DFT results

Crystal; Symmetry; Functional; Result
Rb2CeCl4F2; C2/m; r2SCAN+rVV10; "unit cell volume 472.5 Å³; number of formula units Z 2"
Pb4MgS4Se; R-3m; r2SCAN meta-GGA; unit cell volume (hexagonal axes, Z = 3) 760.6 Å³
1T-TiSe2; P-3m1; r2SCAN+rVV10; unit cell volume (Z = 1) 66.12 Å³
AgTlSe2; R-3m; r2SCAN meta-GGA; "unit cell volume (hexagonal axes, Z = 3) 280.3 Å³; volume per atom 23.36 Å³"
Sn3Ge8C; P3m1; HISS; unit cell volume (12 atoms) 281.8 Å³
VCo; Pm-3m; r2SCAN meta-GGA; unit cell volume (Z = 1) 24.10 Å³
In6PBi2Sb3; Cm; HSE06 hybrid DFT; "unit cell volume 825.4 Å³; number of atoms in the cell 24"
CdSb; Pbca; MS2; "unit cell volume 456.0 Å³; number of atoms in the cell 16"
NiSi2P3; Cc; DFT (PBEsol); unit cell volume (Z = 4) 409.4 Å³
Mg2AuCd; Fm-3m; DFT (PBEsol); "unit cell volume 295.6 Å³; number of formula units Z 4; volume per atom 18.47 Å³"
Re2Se3Te; P3m1; rev-vdW-DF2; "unit cell volume 128.3 Å³; number of atoms in the cell 6"
SbGa4As5; Cm; DFT (PBE); "unit cell volume 495.1 Å³; number of atoms in the cell 20"
VZr2S2Se4; C2/m; PBE+D3(BJ); "unit cell volume 388.8 Å³; number of atoms in the cell 18"
PuRh2; Fd-3m; HSEsol; unit cell volume (Z = 8) 406.6 Å³
Th2Pd2In; P4/mbm; r2SCAN meta-GGA; unit cell volume (10 atoms) 240.4 Å³
C15 ZrMn2; Fd-3m; DFT (PBE); unit cell volume (24 atoms) 345.5 Å³
zinc-blende ZnSe; F-43m; vdW-DF3-opt2; "unit cell volume 184.0 Å³; number of formula units Z 4"
CaSc2ZrO6; R3; rigid-ion Morse (force field); "unit cell volume (hexagonal axes) 378.9 Å³; number of atoms in the cell 30"
CrFe5Ga2; I4/mmm; PET-OMat-S (machine-learned potential); unit cell volume (Z = 2) 182.8 Å³
MgZn5S3Te3; P31m; PET-OMAD-S (machine-learned potential); "unit cell volume 289.7 Å³; number of formula units Z 1"
hexagonal WSi2; -; HSE06 hybrid DFT; unit cell volume (9 atoms) 119.6 Å³
MoSi2O7; P21; r2SCAN+rVV10; unit cell volume (Z = 4) 521.6 Å³
Rh2Ni2AsP; P4mm; PET-OMat-S (machine-learned potential); "unit cell volume 76.42 Å³; number of formula units Z 1; volume per atom 12.74 Å³"
SrCa3Zn; Cm; r2SCAN meta-GGA; "unit cell volume 767.6 Å³; number of formula units Z 4"